Simulation summary

When RbCO3 (R-3c) is calculated with DFT-LDA, the unit cell volume (hexagonal axes, 30 atoms) is 548.6 Å³ and the volume per atom is 18.29 Å³.
We ran r2SCAN meta-GGA on Li3CmSb2 (P-3m1) and found that its unit cell volume (6 atoms) is 131.7 Å³.
When BaSrCa2P2O (I4mm) is calculated with r2SCAN meta-GGA, the unit cell volume is 345.5 Å³, the number of atoms in the cell is 14 and the volume per atom is 24.68 Å³.
When cubic BaMoO3 is calculated with r2SCAN meta-GGA, the unit cell volume is 66.65 Å³ and the number of formula units Z is 1.
We ran HSE06 hybrid DFT on Rb2BaIrO4 (P-4m2) and found that its unit cell volume is 152.4 Å³, its number of atoms in the cell is 8 and its volume per atom is 19.05 Å³.
When Ca2MnPt3 (R-3m) is calculated with r2SCAN meta-GGA, the unit cell volume (hexagonal axes) is 337.0 Å³ and the number of formula units Z is 3.
We ran HSE06 hybrid DFT on NiSc3O6 (R-3) and found that its unit cell volume (hexagonal axes, Z = 6) is 672.0 Å³.
When WTa3SeTe7 (Pm) is calculated with rev-vdW-DF2, the unit cell volume is 307.7 Å³ and the number of atoms in the cell is 12.
We ran r2SCAN+rVV10 on HgCdTeSe (R3m) and found that its unit cell volume (hexagonal axes) is 378.8 Å³, its number of formula units Z is 3 and its volume per atom is 31.57 Å³.
When PrCoGa (Pnma) is calculated with DFT (PBE), the unit cell volume (12 atoms) is 231.5 Å³.
We ran BEEF-vdW on Ca4YScTe6 (C2/m) and found that its unit cell volume is 750.5 Å³, its number of atoms in the cell is 24 and its volume per atom is 31.27 Å³.
When SrTi2Sb2O (P4/mmm) is calculated with r2SCAN meta-GGA, the unit cell volume is 133.0 Å³, the number of formula units Z is 1 and the volume per atom is 22.17 Å³.